DFT results

According to MACE-MPA-0 (machine-learned potential), Zr3IrAu2Zn3 (space group P-62m) has a unit-cell volume (Z = 1) of 160.9 Å³.
According to DFT (r2SCAN), monoclinic Nb4Ag2O11 (space group Cc, #9) has a unit-cell volume of 833.0 Å³ and a number of formula units Z of 4.
According to r²SCAN+rVV10, Ba3Cd2As4 (space group C2/m) has a unit-cell volume of 530.1 Å³, a number of formula units Z of 2 and a volume per atom of 29.45 Å³.
At the HSE06+D3(BJ) level, rhombohedral Ag2TeBr6 (space group R-3, #148) shows a unit-cell volume (hexagonal axes, Z = 3) of 759.0 Å³ and a volume per atom of 28.11 Å³.
At the DFT (r2SCAN) level, trigonal Cu2ScP2 (space group P-3m1, #164) shows a unit-cell volume (5 atoms) of 76.90 Å³ and a volume per atom of 15.38 Å³.
At the r²SCAN+rVV10 level, monoclinic Hg2Zn3C4N4Cl2 (space group Cm, #8) shows a unit-cell volume (Z = 2) of 787.8 Å³.
At the DFT (LDA) level, cubic NiHfSi (space group F-43m, #216) shows a unit-cell volume (12 atoms) of 183.0 Å³.
At the rev-vdW-DF2 level, hexagonal WSbI (space group P-6m2, #187) shows a unit-cell volume (Z = 2) of 144.6 Å³ and a volume per atom of 24.10 Å³.